Simulation summary

cubic Ca2Sn (Fm-3m, #225) / r²SCAN (remark: without LO-TO splitting) / top zone-centre optical mode: 176 cm⁻¹
magnesium cadmium oxide Mg6CdO7 (Immm, #71) / PET-OMAD-S (machine-learned potential) (remark: without LO-TO splitting) / top zone-centre optical mode: 637 cm⁻¹